First-principles data

Formula, Symmetry, Method, Result
NiInSn intermetallic, F4̄3m, PET-OMat-S (machine-learned potential), volume of the conventional unit cell (12 atoms) 242.0 Å³
K3In2Br5, I4/mmm, r2SCAN, unit cell volume (Z = 2) 723.4 Å³
MgPt6Zn, Fm-3m, r2SCAN, cell volume 478.8 Å³; number of formula units Z 4; volume per atom 14.96 Å³
MoSn2, P6222, r2SCAN, unit cell volume (Z = 6) 374.8 Å³
lanthanum nickel rhenium oxide (LaNiReO₆), P2₁/m, r2SCAN+U, cell volume V 231.8 Å³; number of formula units Z 2
zinc iridium fluoride (ZnIrF₇), C2/m, PBE, cell volume 643.3 Å³; number of atoms in the cell 36
hafnium zirconium gallium antimonide (Hf₃Zr₃GaSb₂), P6̄2m, PBEsol, volume of the conventional unit cell (9 atoms) 188.4 Å³
thallium arsenic selenide, R3m, optB86b-vdW, "unit cell volume (hexagonal axes, Z = 3) 608.4 Å³"
SnTiSi₂O₈, Pm, r2SCAN, volume of the conventional unit cell (12 atoms) 113.8 Å³; volume per atom 9.485 Å³
Fe3C-type Pd₃Si, -, r2SCAN, volume of the conventional unit cell 232.2 Å³; number of formula units Z 4; volume per atom 14.51 Å³
Mg₅Zn intermetallic, Pmma, r2SCAN, cell volume (12 atoms) 252.4 Å³; volume per atom 21.03 Å³
Ti₃CrAl₂ intermetallic, P3̄m1, r2SCAN, cell volume V (6 atoms) 94.74 Å³
CdHg3Se3Te, Amm2, HSE06, unit-cell volume 493.0 Å³; number of formula units Z 2
strontium sulphite, P2₁/m, PBEsol, volume of the conventional unit cell (Z = 2) 139.2 Å³; volume per atom 13.92 Å³
barium molybdenum oxide (Ba₄Mo₃O₁₀), I4/mmm, r2SCAN+U, volume of the conventional unit cell 496.7 Å³; number of formula units Z 2; volume per atom 14.61 Å³
barium hexaselenodiphosphate(IV), P2₁/c, r2SCAN+rVV10, unit cell volume 572.8 Å³; number of atoms in the cell 20
MgPb₄S₃Se₂, I4mm, vdW-DF3-opt1, cell volume (Z = 2) 513.0 Å³; volume per atom 25.65 Å³
Cd₃HgS₂Se₂, R3m, r2SCAN+rVV10, cell volume V (hexagonal axes) 515.6 Å³; number of atoms in the cell 24; volume per atom 21.48 Å³
cobalt aluminum germanide (Co₆Al₅Ge), Cmmm, PBEsol, unit cell volume (Z = 2) 273.4 Å³; volume per atom 11.39 Å³
neodymium iron silicide (NdFe₁₀Si₂), Immm, r2SCAN, volume of the unit cell 344.2 Å³; number of atoms in the cell 26
lead tin bismuth oxide (Pb₄Sn₂Bi₂O₁₃), Imm2, SevenNet-l3i5 (machine-learned potential), unit-cell volume (Z = 2) 662.4 Å³
MoPt₃ intermetallic, Pm3̄m, rev-vdW-DF2, cell volume V 61.72 Å³; number of atoms in the cell 4; volume per atom 15.43 Å³
NiNaIO₆, P312, r2SCAN, volume of the unit cell 109.4 Å³; number of atoms in the cell 9
LaYRhCu intermetallic, Amm2, r2SCAN, unit cell volume 182.6 Å³; number of atoms in the cell 8